Crystal	Space group	Functional	Volume of the conventional unit cell (hexagonal axes) [Å³]	Number of atoms in the cell
NbS2H	R3m	rVV10	185.5	12